Calculated properties

When Al<sub>6</sub>Co<sub>3</sub>Cu<sub>2</sub>Ir<sub>3</sub> (space group Pm) is calculated with PBEsol+DMFT, the electronic specific-heat coefficient γ is 38.22 mJ/(mol K²). When ordered Ta<sub>0.625</sub>Nb<sub>0.375</sub> (space group P4/mmm) is calculated with PBEsol+DMFT, the electronic specific-heat coefficient γ is 3.660 mJ/(mol K²). We ran PBEsol+DMFT on CrMo<sub>2</sub>NRh (space group P4/mmm) and found that its electronic specific-heat coefficient γ is 18.965 mJ/(mol K²). When CrLi<sub>2</sub>NaO<sub>4</sub> (space group I-42m) (at 2.5 GPa) is calculated with PBEsol+DMFT, the electronic specific-heat coefficient γ is 62.920 mJ/(mol K²). We ran PBEsol+DMFT on an Al<sub>2</sub>TiV(110) slab (space group P4/mmm) (3.8 Å film) and found that its electronic specific-heat coefficient γ is 38.996 mJ/(mol K²). We ran PBEsol+DMFT on La3Ni2 (space group I4/mmm) and found that its electronic specific-heat coefficient γ is 16.065 mJ/(mol K²). We ran PBEsol+DMFT on B2 FeV and found that its electronic specific-heat coefficient γ is 32.14 mJ/(mol K²). We ran PBEsol+DMFT on Hf2Nb2CN3 (space group Pmmm) and found that its electronic specific-heat coefficient γ is 7.984 mJ/(mol K²). When GdNiO2 (space group P4/mmm) (at 4 GPa) is calculated with PBEsol+DMFT, the electronic specific-heat coefficient γ is 20.824 mJ/(mol K²). We ran PBEsol+DMFT on Ni<sub>5</sub>V (space group P-62m) and found that its electronic specific-heat coefficient γ is 23.196 mJ/(mol K²). We ran PBEsol+DMFT on a (110) film of TiV<sub>2</sub> (about 9 Å thick, with Sc for the outermost Ti) and found that its electronic specific-heat coefficient γ is 15.891 mJ/(mol K²). We ran PBEsol+DMFT on CN<sub>2</sub>Nb<sub>2</sub>Ta (space group Amm2) and found that its electronic specific-heat coefficient γ is 7.374 mJ/(mol K²). When AsCa<sub>2</sub>Rh<sub>3</sub> (space group R-3m) (-1% biaxial strain in the (0001) plane) is calculated with PBEsol+DMFT, the electronic specific-heat coefficient γ is 7.662 mJ/(mol K²). We ran PBEsol+DMFT on NbSe<sub>6</sub>Te<sub>2</sub>Zr<sub>3</sub> (space group P3m1) and found that its electronic specific-heat coefficient γ is 14.21 mJ/(mol K²). When Al<sub>11</sub>Cr<sub>4</sub> (space group P-1) (at 8 GPa) is calculated with PBEsol+DMFT, the electronic specific-heat coefficient γ is 32.17 mJ/(mol K²). We ran PBEsol+DMFT on AgAlCu<sub>5</sub>Rh (space group Pmm2) (+1.12% shear strain between [010] and [001]) and found that its electronic specific-heat coefficient γ is 7.888 mJ/(mol K²).